Simulation summary

| Compound | Symmetry | Functional | Intraband plasma frequency [eV] | Root-mean-square Fermi velocity [×10⁵ m/s] | Electrical resistivity times electron MFP [×10⁻¹⁶ Ω m²] | Minimum plasma energy ħω_p [eV] | Plasma frequency along the direction where it is highest [eV] | ρλ along the most favorable axis [×10⁻¹⁶ Ω m²] |
|---|---|---|---|---|---|---|---|---|
| Ca2CeN2 | R-3m | r2SCAN+rVV10 | 2.48 | 2.93 | 27.4 | 0.83 | 2.97 | 19.4 |
| Hf3CoC | Cmcm | r²SCAN | 2.00 | 2.21 | 29.6 | 1.46 | 2.74 | 16.6 |
| Pd6Ge2Sb | P-62m | r²SCAN | 4.16 | 7.84 | 23.7 | 4.08 | 4.31 | 23.2 |
| LiLa2Rh4P3 | P-4m2 | r²SCAN | 2.63 | 3.63 | 28.6 | 1.71 | 2.99 | 22.3 |
| Ba2Au3AlGe4 | P-4m2 | r²SCAN | 4.13 | 6.49 | 20.3 | 2.31 | 4.79 | 15.5 |
| PtSnS3 | Pnma | r2SCAN+rVV10 | 0.56 | 1.96 | 341 | 0.51 | 0.61 | 269 |
| ScNiZn5 | P4/mmm | r²SCAN | 5.32 | 5.96 | 10.9 | 5.15 | 5.41 | 10.4 |
| Au2InBi | R-3m | r²SCAN | 8.49 | 12.3 | 8.70 | 8.19 | 9.05 | 7.60 |
| Sb3TeSe6 | P21/m | r2SCAN+rVV10 | 1.77 | 6.27 | 113 | 0.26 | 3.02 | 40.8 |
| Sr5Ir2Zn5 | C2/m | r²SCAN | 2.77 | 3.95 | 29.1 | 2.08 | 3.23 | 23.7 |
| Sc5Co2 | C2/c | r²SCAN | 1.56 | 1.26 | 28.9 | 1.43 | 1.73 | 23.6 |
| Ba2Ag3Zn | Fmmm | r²SCAN | 3.78 | 4.88 | 19.0 | 2.93 | 4.36 | 15.0 |
| CuCrTeO6 | P42nm | r2SCAN+U | 0.93 | 1.26 | 76.0 | 0.31 | 1.12 | 52.9 |
| SrMg2Zn3 | Cmcm | r²SCAN | 4.07 | 5.99 | 19.2 | 3.76 | 4.31 | 16.9 |
| AgAl6 | R-3m | r²SCAN | 8.50 | 12.0 | 8.67 | 7.88 | 8.79 | 8.21 |
| La2Ni5Cu5 | Pmmm | r²SCAN | 3.68 | 4.54 | 17.1 | 3.43 | 3.95 | 15.4 |
| RhPd2In6 | P-3m1 | r²SCAN | 7.21 | 10.1 | 9.82 | 6.94 | 7.35 | 9.48 |
| La2Ir4SnSb3 | P-4m2 | r²SCAN | 3.53 | 4.09 | 17.7 | 2.85 | 3.82 | 15.4 |
| Sc5Co2Ni | I4/mcm | r²SCAN | 2.03 | 2.12 | 27.3 | 1.86 | 2.11 | 25.6 |
| TaAl5 | P6322 | r²SCAN | 3.84 | 4.08 | 15.5 | 3.54 | 4.38 | 11.9 |
| TiNbZnIn | Pmmm | r²SCAN | 4.06 | 4.52 | 14.8 | 3.07 | 4.50 | 13.0 |
| Ti3CoTe | P21/m | r²SCAN | 2.01 | 2.16 | 27.9 | 1.52 | 2.45 | 19.7 |
| Y6P3TeSe2 | C2/m | r²SCAN | 3.88 | 6.34 | 21.8 | 3.02 | 4.35 | 18.0 |
| CaIrPd | Imma | r²SCAN | 4.41 | 5.38 | 14.6 | 3.27 | 5.92 | 8.39 |